Simulation summary

1. Pt₂CoMo in Cmcm: HSE06 net magnetic moment μ 0.82 Bohr magnetons per atom
2. rock salt calcium sulfide, Hᵢ, in the growth environment that most promotes this defect: r²SCAN with HSE06 band edges formation energy for EF in the middle of the band gap 1.94 eV